Simulation summary

## Au3Zn2CuSi2Te8 in #3
strained cells' stresses (r2SCAN) results
longitudinal modulus, as AMSET was given it: 15 GPa

## Ca2Pt6GaB in R-3m
r²SCAN results
permittivity at 633 nm (ε1): 0.51
permittivity at 633 nm (ε2): 20

## MgK2Sb in #129
r²SCAN results
density: 2.22 g/cm³
energy above competing phases: 39 meV/atom
cohesive energy: 2.01 eV/atom
states at Fermi level: 0.27 per eV per atom

## GaV4GeN2 in #187
r²SCAN results
unscreened plasma energy of free electrons: 3.89 eV
least unscreened plasma energy over polarisations: 2.62 eV
lowest plasmon: 16.83 eV
plasmonic quality −ε1/ε2 at 633 nm: 0.03
sunlight absorbed by an opaque piece: 41 %
daylight through a 10 nm film: 28 %

## ReLaCs2N4 in #4
r²SCAN results
calculated band gap: 2.4 eV

## Zr3RuGa3Ge2 in P-62m
r²SCAN results
field gradient Vzz (Zr): 3.68 ×10²¹ V/m²
field gradient's asymmetry (Zr): 0.23
quadrupole coupling size (Zr): 15.7 MHz
highest NQR line (Zr): 4.65 MHz
field gradient Vzz (Ru): 2.12 ×10²¹ V/m²
field gradient's asymmetry (Ru): 0.00

## GaSiP3 in #62
r²SCAN results
colour CIELAB (L*): 74
colour CIELAB (a*): -1
colour CIELAB (b*): -1
colour CIELAB (C*): 2

## ZrOSe in #198, holes in the valence band
r2SCAN + spin-orbit coupling results
Seebeck coefficient at 900 K (doping 1e+18 per cm³): 676 μV/K
Seebeck coefficient at 900 K (doping 1e+19 per cm³): 478 μV/K
Seebeck coefficient at 900 K (doping 1e+20 per cm³): 284 μV/K
Seebeck coefficient at 900 K (doping 1e+21 per cm³): 122 μV/K